{"compound": "Ba2SrNa", "space_group": "P4mm", "method": "GGA-PBEsol", "lowest optical-branch frequency at the BZ center (negative for an imaginary mode) [cm-1]": 46.67}
{"compound": "moissanite-6H (SiC)", "system": "vacant C site, Wyck. 2b, frac. coords. 1/3 2/3 0.04", "method": "DD-RSH-CAM", "remark": "further charges may be stable", "PL band width W(300 K) for hole capture by the +1 state [eV]": 0.50}
{"compound": "TlH₂Cl₃", "space_group": "C2/c", "method": "r²SCAN", "me* (DOS) [m0]": 1.4, "NC (300 K) [cm⁻³]": 4.3e+19, "energy offset of the second conduction band from the first [eV]": 0.26, "mh* [m0]": 1.3, "density of states effective mass of holes [m0]": 2.0, "effective density of states for holes at T = 300 K [cm⁻³]": 7.1e+19}
{"compound": "chalcopyrite AgInTe₂", "system": "Al replacing In, 10% Al-doped", "method": "HSE", "calculated largest energy gap near the Fermi level [eV]": 1.079, "calculated energy of the lowest unoccupied state relative to the highest occupied state [eV]": 1.079, "expt.": "undoped AgInTe2 (I-42d): band gap 1.0 eV"}
{"compound": "TlAsF6", "space_group": "R-3", "method": "r2SCAN shifted to the HSE06 gap", "long-wavelength refractive index": 1.58, "ion-clamped dielectric constant": 2.48, "index of refraction n for 589 nm light": 1.59, "birefringence Δn at long wavelengths": 0.009, "birefringence at a wavelength of 589 nm": 0.010, "Abbe no.": 50}
{"compound": "tantalum digermanide (101̄1) [P6₂22]/yttrium tantalate (001) [P2/c] interface", "method": "r2SCAN+rVV10", "minimum interfacial distance [angstrom]": 1.98, "interface dipole potential [eV]": -0.0714}
{"compound": "CrPt2Sn4", "space_group": "R-3m", "method": "r²SCAN", "magnetization [T]": 0.28, "spin polarization at EF [%]": 5}
{"compound": "stannite Cu₂HgSiTe₄", "system": "uniaxial strain ε = +1.6% along [100]", "method": "r²SCAN", "lowest optical-branch frequency at the BZ center (negative for an imaginary mode) [cm-1]": 35.74}
{"compound": "Zn0.75Mg0.25S0.4375Se0.5625/In0.125Al0.875P0.9375Sb0.0625 on Ge(110)", "method": "HSE06 + spin-orbit coupling", "VBO (Zn₀.₇₅Mg₀.₂₅S₀.₄₃₇₅Se₀.₅₆₂₅ − In₀.₁₂₅Al₀.₈₇₅P₀.₉₃₇₅Sb₀.₀₆₂₅) [eV]": -0.888, "calculated energy gap of Zn₀.₇₅Mg₀.₂₅S₀.₄₃₇₅Se₀.₅₆₂₅ [eV]": 2.796, "calculated energy gap of In₀.₁₂₅Al₀.₈₇₅P₀.₉₃₇₅Sb₀.₀₆₂₅ [eV]": 1.886}
{"compound": "orthorhombic Zr₃N₄", "system": "free carriers (electrons)", "method": "HSE06 + spin-orbit coupling", "900 K Seebeck coefficient when doped to 1e+18 carriers per cubic centimeter [uV/K]": -719, "900 K Seebeck coefficient when doped to 1e+19 carriers per cubic centimeter [uV/K]": -521, "900 K Seebeck coefficient when doped to 1e+20 carriers per cubic centimeter [uV/K]": -321, "900 K Seebeck coefficient when doped to 1e+21 carriers per cubic centimeter [uV/K]": -116}
{"compound": "Th₅Pd₂", "space_group": "C2/c", "system": "(111̄)-oriented surface", "method": "LDA", "electron work function [eV]": 3.61}
{"compound": "Ti₅Sb₈", "space_group": "I4₁22", "method": "r²SCAN", "Ti 3d contribution to N(EF) in states per eV per Ti atom": 0.93, "Sb 5s contribution to N(EF) in states per eV per Sb atom": 0.009, "Sb 5p contribution to N(EF) in states per eV per Sb atom": 0.10}
{"compound": "C12H15N7O2", "space_group": "P21/m", "method": "r2SCAN+rVV10", "shortest H–N bond length [angstrom]": 1.01, "shortest C–H bond length [angstrom]": 1.08, "shortest C–O bond length [angstrom]": 1.23, "shortest C–N bond length [angstrom]": 1.32, "shortest C–C bond length [angstrom]": 1.36}
{"compound": "La₂MnAlS₆", "space_group": "P2₁/c", "method": "r²SCAN", "energy above the ground-state hull [meV per atom]": 52, "cohesive energy [eV/atom]": 5.03, "ρ [g/cm^3]": 4.34}
{"compound": "SrHgGeSe₄", "space_group": "Ama2", "system": "at 1 GPa", "method": "HLE16", "electron effective mass [m0]": 0.63}
{"compound": "ZnMnF₄", "space_group": "P2₁/c", "method": "r2SCAN+U and HSE06", "ion-clamped dielectric constant": 2.29, "ionic dielectric constant": 5.30, "refractive index n": 1.51, "Δn": 0.031, "below-gap reflectance": 0.042, "electronic polarizability volume [Å³ per formula unit]": 5.32}
{"compound": "Sr₂Ag₆ZnIn", "space_group": "C2/m", "method": "r²SCAN", "ε2 at 3 eV excluding the intraband (Drude) term": 2.9, "ε2 at 5 eV excluding the intraband (Drude) term": 3.6}
{"compound": "crystalline IrW on amorphous Al2O3 with 4.5 O/nm² between them", "method": "r²SCAN", "remark": "a learned potential made the glass; this method failed its lab check", "metal gate effective work function [eV]": 5.207}
{"compound": "BiAl3Te3", "space_group": "Cm", "method": "HSE", "calculated direct gap Eg^dir [eV]": 1.72}
{"compound": "molybdenum dioxide (100) [P4₂/mnm]/Ag₃Sn(001) [Pmmn] interface", "method": "r2SCAN+rVV10", "interface separation energy [J/m^2]": 0.79, "minimum interfacial distance [angstrom]": 2.16, "ΔΦ (MoO₂ relative to Ag₃Sn) [eV]": 1.90}
{"compound": "HfZrO₄", "space_group": "Cmmm", "system": "Ti replacing Zr", "method": "DD-RSH-CAM", "PL band width W(300 K) for hole capture by the -1 state [eV]": 0.80}
{"compound": "CaAgRhH₆", "space_group": "F4̄3m", "system": "+1.5% axial strain along [001] at fixed cross-section", "method": "HSE", "calculated direct band gap [eV]": 4.638}
{"compound": "BaSr₃Ni₂", "space_group": "C2/m", "method": "r2SCAN+rVV10", "electric field gradient (EFG) Vzz at barium nuclei [×10²¹ V/m²]": -6.45, "η of the EFG at Ba": 0.44, "magnitude of CQ(Ba) [MHz]": 36.8, "highest nuclear quadrupole resonance frequency of barium [MHz]": 19.0}
{"compound": "Pb₄CdS₃Se₂", "space_group": "R3m", "method": "GGA-PBEsol", "direction-averaged hole mass mh (harmonic mean) [m0]": 0.201}
{"compound": "Cr4Zr3NbF24", "space_group": "Pm", "method": "r2SCAN+U", "mean Bader charge on chromium atoms [e]": 1.67, "mean Bader charge on zirconium atoms [e]": 2.89, "mean Bader charge on niobium atoms [e]": 2.73, "mean Bader charge on fluorine atoms [e]": -0.75}
{"compound": "NaTl₂Rh₃O₈", "space_group": "R3m", "method": "r²SCAN", "optical dielectric constant (real part, 633 nm)": 6.2, "ε″(633 nm)": 1.9}
{"compound": "YInSe₂", "space_group": "R3m", "method": "r²SCAN", "powder SHG coefficient [pm/V]": 20.0, "max. d_SHG (all polarizations parallel) [pm/V]": 29.0, "Miller coefficient [pm/V]": 0.042}
{"compound": "BaAg₄Te₃", "space_group": "P4/mmm", "system": "(102)-oriented surface, Ag-terminated, with AgTe beneath, from the bulk band edges", "method": "HSE", "valence band maximum below the vacuum level [eV]": 4.66}
{"compound": "La2NIBr2", "space_group": "C2/m", "method": "r2SCAN+rVV10", "electric field gradient (EFG) Vzz at nitrogen nuclei [×10²¹ V/m²]": 1.80, "η of the EFG at N": 0.20, "magnitude of CQ(N) [MHz]": 0.890, "highest nuclear quadrupole resonance frequency of nitrogen [MHz]": 0.712, "electric field gradient (EFG) Vzz at iodine nuclei [×10²¹ V/m²]": 5.99, "η of the EFG at I": 0.32}
{"compound": "LiRaPo2", "space_group": "P4/nmm", "method": "r2SCAN+rVV10", "electric field gradient (EFG) Vzz at lithium nuclei [×10²¹ V/m²]": 0.04, "η of the EFG at Li": 0.00, "magnitude of CQ(Li) [MHz]": 0.040, "highest nuclear quadrupole resonance frequency of lithium [MHz]": 0.020, "electric field gradient (EFG) Vzz at radium nuclei [×10²¹ V/m²]": -0.17, "η of the EFG at Ra": 0.00}
{"compound": "Mg₃CdTe₄", "space_group": "P4̄m2", "system": "Mg-on-Cd antisite defect, defect formation energy minimized over growth conditions", "method": "r2SCAN+rVV10 with HSE06 band edges", "defect formation enthalpy with the Fermi energy at midgap [eV]": -0.03}
{"compound": "luzonite-type In3GaAs4", "space_group": "P-43m", "method": "r²SCAN", "mean atomic volume [Å³ per atom]": 27.0}